ZrTaNb [P3m1] was studied in PBEsol, where its unit cell volume equals 56.63 Å³ and its number of atoms in the cell equals 3.